Calculated properties

1. tetragonal Nb5Mn in P4/mmm, uniaxial ε_[100] = +2%, ε_⊥ = 0: TPSS N(E) within ~0.2 eV of E_F 0.996 states/eV per atom
2. TiNiPd2 in P4/mmm, at 3 GPa: r²SCAN N(E) within ~0.2 eV of E_F 0.429 states/eV per atom, mean Fermi velocity ⟨v_F⟩ 2.326 10⁵ m/s
3. Co2Pt3Ni2 in R3m: r²SCAN N(E) within ~0.2 eV of E_F 0.915 states/eV per atom, spin polarisation near the Fermi level -64.27 %, largest atomic spin magnetic moment 2.030 μB
4. orthorhombic Hf2RuN3 in Immm: HSE03+SOC N(E) within ~0.2 eV of E_F 0.200 states/eV per atom
5. BaSrMnSbO6 in F-43m: mBEEF N(E) within ~0.2 eV of E_F 0.145 states/eV per atom, spin polarisation near the Fermi level 100 %, largest atomic spin magnetic moment 3.727 μB
6. MgCd2SeTe2 in Immm: GGA-PBEsol N(E) within ~0.2 eV of E_F 0.288 states/eV per atom
7. HfNb2Mo3 in P4/mmm: GGA-PBEsol N(E) within ~0.2 eV of E_F 1.010 states/eV per atom, G_H 59.51 GPa, E_Hill 162.9 GPa, elastic modulus C11 331.3 GPa, elastic modulus C12 157.3 GPa, elastic modulus C13 143.1 GPa
8. hexagonal YZnSn in P63/mmc, +1% (0001) biaxial strain: GGA-PBEsol N(E) within ~0.2 eV of E_F 0.461 states/eV per atom, half-trace of the in-plane stress tensor (compression negative) 1.276 GPa
9. Nb3Si2 in P4/mbm: GGA-PBEsol N(E) within ~0.2 eV of E_F 0.698 states/eV per atom
10. hexagonal SrPtZn in P-6m2, (11-20) slab, 10.8 Å thick layer: LDA N(E) within ~0.2 eV of E_F 0.397 states/eV per atom
11. tetragonal RhAu2Zn3 in P4/mmm, at the lattice parameters of RhNi2Zn3: HISS N(E) within ~0.2 eV of E_F 0.208 states/eV per atom
12. rhombohedral Mo2Ru4IrAl in R-3m: r²SCAN N(E) within ~0.2 eV of E_F 0.258 states/eV per atom
13. tetragonal LaNiRuGe2 in I-4m2, (100) slab, 10.2 Å thick layer: r2SCAN+rVV10 N(E) within ~0.2 eV of E_F 0.431 states/eV per atom
14. Mn3FeAl4 in P4/mmm, -4.5% uniaxial strain along [001]: GGA-PBEsol N(E) within ~0.2 eV of E_F 0.889 states/eV per atom, spin polarisation near the Fermi level -76.14 %, largest atomic spin magnetic moment 2.022 μB, spin-orbit-induced magnetic anisotropy energy (positive for an easy axis) 0.068 meV atom⁻¹, magneto-crystalline anisotropy energy (MAE) per volume (positive values favour an easy axis) 0.898 MJ/m³, orbital moment m_orb of the most strongly magnetic element 0.046 μB
15. cubic Mo3Sn in Pm-3n, at the lattice parameters of Cr3Sn: GGA-PBEsol N(E) within ~0.2 eV of E_F 0.384 states/eV per atom
16. cubic ZrIr2Zn in Fm-3m: HSE12+SOC N(E) within ~0.2 eV of E_F 0.045 states/eV per atom
17. hexagonal ZnAl2GeO6 in P-6m2: LDA N(E) within ~0.2 eV of E_F 0.076 states/eV per atom
18. hexagonal PtIr2Cu3 in P-6m2, +1.5% (0001) biaxial strain: r2SCAN+SOC N(E) within ~0.2 eV of E_F 1.016 states/eV per atom, strain energy 9.133 meV atom⁻¹, half-trace of the in-plane stress tensor (compression negative) 6.699 GPa
19. ScTaP2 in P4/mmm, on the lattice of ScZrP2: GGA-PBEsol N(E) within ~0.2 eV of E_F 0.532 states/eV per atom, mean Fermi velocity ⟨v_F⟩ 6.402 10⁵ m/s
20. tetragonal TaV6 in I4/mmm, at the lattice parameters of TaNb6: r²SCAN N(E) within ~0.2 eV of E_F 2.153 states/eV per atom, elastic modulus C11 93.30 GPa, elastic modulus C12 38.81 GPa, elastic modulus C13 44.06 GPa, elastic modulus C33 88.31 GPa, elastic modulus C44 -12.34 GPa
21. β-Nb2C, at p = 6 GPa: OFR2 N(E) within ~0.2 eV of E_F 0.425 states/eV per atom
22. tetragonal Ru4Al in I4/m: AM05 N(E) within ~0.2 eV of E_F 1.221 states/eV per atom
23. monoclinic Ti8N3O2 in C2/m, (110) slab, 5.0 Å thick layer: LDA N(E) within ~0.2 eV of E_F 0.957 states/eV per atom
24. BAlPSb in P-4m2: GGA-PBEsol N(E) within ~0.2 eV of E_F 0.220 states/eV per atom